{"compound": "Sr2MgWO6", "space_group": "I4/m", "system": "Li on Sr's site", "method": "r2SCAN with HSE06 band edges", "(0/−1) acceptor level above the valence band [eV]": 0.88, "(0/−1) acceptor level below the conduction band [eV]": 3.58}
{"compound": "Mg3V2O8 (magnesium orthovanadate)", "space_group": "R-3m, No. 166", "system": "F_O defect, site 18h at 0.15 0.85 0.58", "method": "HSE06", "(+1/0) donor level above the valence band [eV]": 2.65, "(+1/0) donor level below the conduction band [eV]": 2.32}
{"compound": "perovskite potassium magnesium trifluoride", "system": "V_F defect", "method": "HSE06", "(+1/0) donor level above the valence band [eV]": 7.04, "(+1/0) donor level below the conduction band [eV]": 2.57, "(0/−1) acceptor level above the valence band [eV]": 8.47, "(0/−1) acceptor level below the conduction band [eV]": 1.13}
{"compound": "GeSb2Te4 (GST124)", "space_group": "R3m, No. 160", "system": "H_i defect", "method": "HSE06", "(+1/0) donor level above the valence band [eV]": 0.40, "(+1/0) donor level below the conduction band [eV]": 0.00}
{"compound": "m-zirconium dioxide", "system": "Si_Zr–Sc_Zr", "method": "HSE06", "remark": "some electrons of Sc_Zr–Si_Zr(-2) may be the host's own", "(−1/−2) double acceptor level above the valence band [eV]": 4.86, "(−1/−2) double acceptor level below the conduction band [eV]": 0.34}
{"compound": "Ca4MgSi2N6", "space_group": "Fddd, No. 70", "system": "Si_Mg defect", "method": "r2SCAN with HSE06 band edges", "remark": "further charges may be stable", "(+2/0) transition level above the valence band [eV]": 2.39, "(+2/0) transition level below the conduction band [eV]": 1.26, "(0/−1) acceptor level above the valence band [eV]": 2.95, "(0/−1) acceptor level below the conduction band [eV]": 0.69, "(−1/−2) double acceptor level above the valence band [eV]": 3.31, "(−1/−2) double acceptor level below the conduction band [eV]": 0.33}
{"compound": "AgMg2AlSe4", "space_group": "I-42m, No. 121", "system": "F_Se defect", "method": "HSE06", "(+1/−1) transition level above the valence band [eV]": 2.14, "(+1/−1) transition level below the conduction band [eV]": 0.77}
{"compound": "pyrite-type stannic oxide", "space_group": "Pa-3, No. 205", "system": "Al_Sn defect", "method": "r2SCAN with HSE06 band edges", "remark": "further charges may be stable", "(+2/+1) double donor level above the valence band [eV]": 0.91, "(+2/+1) double donor level below the conduction band [eV]": 1.66}
{"compound": "Cu2CdGeSe2S2", "space_group": "C2, No. 5", "system": "Sm_Cd defect", "method": "r2SCAN with HSE06 band edges", "remark": "4f levels left out", "(+1/0) donor level above the valence band [eV]": 1.19, "(+1/0) donor level below the conduction band [eV]": 0.01}
{"compound": "monoclinic HfO2", "space_group": "P21/c", "system": "In on Hf's site next to In on Hf's site", "method": "HSE06", "(0/−2) transition level above the valence band [eV]": 1.29, "(0/−2) transition level below the conduction band [eV]": 4.39}
{"compound": "CdGa4As4S", "space_group": "R3m", "system": "As vacancy, site 3a at 0 0 0.05", "method": "DD-RSH-CAM", "remark": "further charges may be stable", "(+3/+1) transition level above the valence band [eV]": 0.25, "(+3/+1) transition level below the conduction band [eV]": 1.18, "(+1/−1) transition level above the valence band [eV]": 1.10, "(+1/−1) transition level below the conduction band [eV]": 0.33}
{"compound": "CuZn2AlS4", "space_group": "I-42m", "system": "Cu on Zn's site", "method": "DD-RSH-CAM", "(+1/0) donor level above the valence band [eV]": 0.87, "(+1/0) donor level below the conduction band [eV]": 3.07, "(0/−1) acceptor level above the valence band [eV]": 1.90, "(0/−1) acceptor level below the conduction band [eV]": 2.04}